NbRu5Ti4 (No. 123); DFT (r2SCAN); hull distance 8 meV/atom; atomization energy per atom 6.39 eV atom⁻¹; total DOS at the Fermi energy 0.35 per eV per atom; band-structure Sommerfeld coefficient γ_band 8.3 mJ/(mol K²); D_calc 8.94 g/cm³
N5ScTi4 (No. 71); r²SCAN, quasi-harmonic to first order, at constant pressure, with the electrons' part, if any; Cp(300 K) from r2SCAN 190 J/(mol K)
Cu3Fe4MgO12 (No. 204); r²SCAN+U; hull distance 108 meV/atom; total DOS at the Fermi energy 0.19 per eV per atom; band-structure Sommerfeld coefficient γ_band 9.2 mJ/(mol K²); D_calc 5.37 g/cm³
MgNTi2 (No. 12); PBEsol+DMFT; Sommerfeld constant 9.892 mJ/(mol K²)
TiTa4W5 (P4/mmm); PBEsol+DMFT; Sommerfeld constant 22.07 mJ/(mol K²)
NbNi3P3 (No. 38); PET-MAD, harmonic, on a structure that the potential relaxed and DFT didn't; edge ratio ν_high/ν_low of the lowest-lying vibrational band gap predicted by an ML potential (1 for a gapless spectrum) 1; vibrational zero-point energy calculated with a machine learning force field 43.6 meV/atom; vibrational contribution to the entropy at T = 298 K (ML potential) 181.3 J/(mol K)
FeB-type NiY (No. 62); DFT (r2SCAN); vib. entropy (50 K) 9.0 J/(mol K); vib. entropy (100 K) 29.0 J/(mol K); vib. entropy (200 K) 58.6 J/(mol K); vib. entropy (298 K) 77.6 J/(mol K); vib. entropy (600 K) 111.8 J/(mol K); vib. entropy (1000 K) 137.2 J/(mol K)
cobalt(II) sulfide (CoS) (No. 12); r²SCAN+rVV10; vib. entropy (50 K) 5.4 J/(mol K); vib. entropy (100 K) 16.0 J/(mol K); vib. entropy (200 K) 37.4 J/(mol K); vib. entropy (298 K) 54.0 J/(mol K); vib. entropy (600 K) 86.6 J/(mol K); vib. entropy (1000 K) 111.6 J/(mol K); vs observed: CoS (P63/mmc): standard entropy = 55 J/(mol K)
GeO6SrW (No. 149); DFT (r2SCAN); Cv(50 K) 32.4 J/(mol K); Cv(100 K) 72.0 J/(mol K); Cv(200 K) 130.5 J/(mol K); Cv(298 K) 166.5 J/(mol K); Cv(600 K) 206.1 J/(mol K); Cv(1000 K) 216.9 J/(mol K)
NNi3Pt (No. 221); PBEsol+DMFT; Sommerfeld constant 17.170 mJ/(mol K²)
NiPtSi (No. 62); DFT (r2SCAN); hull distance 63 meV/atom; atomization energy per atom 5.59 eV atom⁻¹; total DOS at the Fermi energy 0.54 per eV per atom; band-structure Sommerfeld coefficient γ_band 3.78 mJ/(mol K²); D_calc 11.25 g/cm³; heat of formation with spin-orbit effects included -0.577 eV atom⁻¹
Au8Ga2Zn (No. 2); DFT (r2SCAN); hull distance 12 meV/atom; atomization energy per atom 3.27 eV atom⁻¹; total DOS at the Fermi energy 0.22 per eV per atom; band-structure Sommerfeld coefficient γ_band 5.6 mJ/(mol K²); D_calc 15.46 g/cm³; heat of formation with spin-orbit effects included -0.132 eV atom⁻¹
BiGaO3 (No. 161); PET-OMAD-S (machine-learned potential); minimum optical phonon frequency ω_min at the Γ point (imaginary modes negative) 84.73 1/cm; mean linear expansion coefficient α at 300 K 10.23 10⁻⁶/K; Grüneisen γ(300 K) 1.242; Cp at 300 K 104.20 J/(mol K); S_298.15 119.65 J/(mol K)
Au3C3Nb2Ta4 (No. 15); DFT (r2SCAN); hull distance 25 meV/atom; atomization energy per atom 6.97 eV atom⁻¹; total DOS at the Fermi energy 0.49 per eV per atom; band-structure Sommerfeld coefficient γ_band 13.9 mJ/(mol K²); D_calc 14.35 g/cm³; heat of formation with spin-orbit effects included -0.500 eV atom⁻¹
AgCa2In (No. 225); DFT (r2SCAN); hull distance 30 meV/atom; atomization energy per atom 2.77 eV atom⁻¹; total DOS at the Fermi energy 0.59 per eV per atom; band-structure Sommerfeld coefficient γ_band 5.60 mJ/(mol K²); D_calc 4.70 g/cm³
AlB8Sc3 (No. 191); DFT (r2SCAN); mean linear expansion coefficient α at 300 K 6.574 10⁻⁶/K; Grüneisen γ(300 K) 1.411; Cp at 300 K 193.1 J/(mol K); S_298.15 135.0 J/(mol K)
GaNi2Ti2 (No. 127); DFT (r2SCAN); hull distance 7 meV/atom; atomization energy per atom 4.81 eV atom⁻¹; total DOS at the Fermi energy 0.52 per eV per atom; band-structure Sommerfeld coefficient γ_band 6.10 mJ/(mol K²); D_calc 6.88 g/cm³
CaO4Os (No. 63); DFT (r2SCAN); hull distance 0.0 meV/atom; atomization energy per atom 5.50 eV atom⁻¹; total DOS at the Fermi energy 0.37 per eV per atom; band-structure Sommerfeld coefficient γ_band 5.22 mJ/(mol K²); D_calc 6.28 g/cm³; heat of formation with spin-orbit effects included -1.909 eV atom⁻¹
Ca3LaSn2 (No. 26); DFT (r2SCAN); hull distance 27 meV/atom; atomization energy per atom 3.52 eV atom⁻¹; total DOS at the Fermi energy 0.43 per eV per atom; band-structure Sommerfeld coefficient γ_band 6.06 mJ/(mol K²); D_calc 4.20 g/cm³; heat of formation with spin-orbit effects included -0.741 eV atom⁻¹
CoY (No. 63), under uniaxial strain of -3% in the [100] direction; PBEsol+DMFT; Sommerfeld constant 5.500 mJ/(mol K²)
β-Ir2NdSi2; DFT (r2SCAN) (remark: 4f levels left out); hull distance 26 meV/atom; total DOS at the Fermi energy 0.48 per eV per atom; band-structure Sommerfeld coefficient γ_band 5.65 mJ/(mol K²); D_calc 11.32 g/cm³; heat of formation with spin-orbit effects included -1.114 eV atom⁻¹
β-tantalum (No. 113); DFT (r2SCAN); superconducting energy gap 0.41 meV; relative variation of the superconducting energy gap Δ 28 %; superconducting London penetration depth 140 nm; coherence length ξ 51 nm; γ (with electron-phonon mass enhancement) 3.5 mJ/(K² mol of formula units); spin-summed density of states at the Fermi energy 0.91 per eV per atom; vs observed: Ta (Im-3m): Sommerfeld coefficient = 6 mJ/(mol K²) (low-temperature limit)
C2CaCoO6 (No. 148); r²SCAN+U; vib. entropy (50 K) 9 J/(mol K); vib. entropy (100 K) 40 J/(mol K); vib. entropy (200 K) 108 J/(mol K); vib. entropy (298 K) 165 J/(mol K); vib. entropy (600 K) 292 J/(mol K); vib. entropy (1000 K) 404 J/(mol K)
CaCoGe (P4/nmm), at 6 GPa; PBEsol+DMFT; Sommerfeld constant 5.676 mJ/(mol K²)